Computed values

formula, symmetry, system, theory, maximum PF/τ at 300 K [×10¹⁰ W/(m K² s)], maximum PF/τ at 600 K [×10¹⁰ W/(m K² s)], maximum PF/τ at 900 K [×10¹⁰ W/(m K² s)]
C4H14CaN2O7, P-1, negative charge carriers (e⁻), r2SCAN + spin-orbit coupling, 5.9, 8.4, 9.4